Calculated properties

Formula  Space group  Method  Remark  Result
vacancy-ordered double perovskite Cs2I6Pt  -  r²SCAN+rVV10  -  total magnetic moment per formula unit 0.00 μB
CoHfMoZr  P4mm  SCAN  -  magnetic moment 0.40 μB/formula unit
Be12Ti  I4/mmm  LAK  -  magnetic moment per formula unit 0.00 μB
Ga12Lu4Mn  Im-3m  DFT (PBE)  another spin order may be lower  M_tot 2.11 μB per formula unit
GdTlPo2  R-3m  r²SCAN+rVV10  -  M_tot 0.00 μB per formula unit
O6Ta2V  C2/m  TM  other calculations of this phase find no net moment  net magnetisation per formula unit 3.00 Bohr magnetons
HgSrZn4  P-6m2  DFT (r2SCAN)  -  magnetic moment 0.00 μB per formula unit
ScSi2Y  Amm2  DFT (r2SCAN)  -  total magnetic moment 0.00 μB per formula unit
Na3TaO4  P2/c  r²SCAN+rVV10  -  magnetic moment per formula unit 0.00 μB
CsBaNbO4  P-3m1  DFT (PBE)  -  total magnetic moment 0.00 μB/formula unit
AgLaLiZn  F-43m  DFT (r2SCAN)  -  net magnetic moment 0.00 μB/formula unit
LiCrO2  Cmcm  DFT (PBEsol)  -  magnetic moment 0.00 μB/formula unit